According to DFT (r2SCAN), Y6PN2S3 in No. 12 has an interband imaginary permittivity ε″ at 0.5 eV of 35, an interband imaginary permittivity ε″ at 0.75 eV of 22, an interband imaginary permittivity ε″ at 1 eV of 8.3, an interband imaginary permittivity ε″ at 1.25 eV of 9.3, an interband imaginary permittivity ε″ at 1.5 eV of 6.4 and an interband imaginary permittivity ε″ at 2 eV of 2.5.

According to DD-RSH-CAM, Cs2RbTlPd2S4 in No. 8 (+3.38% shear strain between [001] and [010]) has a computed bandgap of 2.69 eV.

According to DFT (r2SCAN), Mg2TeS in Pm has a mean high-frequency relative permittivity of 4.506 and a mean long-wavelength refractive index of 2.123.

At the r²SCAN+rVV10 level, AgBiSBr2 in No. 63 shows an occupied S 3p band center relative to the valence band maximum of -3.36 eV, a number of electrons in occupied 4p states per Br atom of 5.4 and an occupied Br 4p band center relative to the valence band maximum of -3.20 eV.